Simulation summary

As4SO3 (P1, triclinic)
functional: rVV10
mean bond length at the O site for 2-fold coordination: 1.896 Å